r²SCAN+rVV10 run on CsTi3Bi5 (P6/mmm) finished: states at the Fermi level = 0.51 per eV per atom
HSE06+SOC run on In0.4375Ga0.5625P0.4375Sb0.5625/In0.25Ga0.75P0.375Sb0.625 heterojunction, strained to InAs0.4375P0.5625 (110) finished: electron barrier from the first layer into the second = -0.0181 eV, hole barrier from the first layer into the second = -0.0772 eV, calculated first layer's gap = 0.654 eV, calculated second layer's gap = 0.558 eV
DFT-HSE06 run on TlLiCd3O4 (Cm) finished: mean distance from the Tl site to its 6 nearest neighbours = 2.901 Å
DFT-HSE06 run on OsRuSiTi (F-43m), boron-for-silicon substitution (B(Si)), 1 out of 8 finished: calculated widest gap near the Fermi level = 0.568 eV, calculated gap between filled and empty levels = 0.000 eV